First-principles data

We ran GFN1-xTB (tight binding) on InAlP2 (I-42d) and found that its wavenumber of the lowest-lying optical phonon at the Brillouin zone centre (negative if imaginary) is 70.38 cm-1.

We ran r²SCAN+rVV10 on C<sub>3</sub>HI<sub>2</sub>NS (P2<sub>1</sub>/c, #14) and found that its E(VB) − E(VB−1) is 0.01 eV.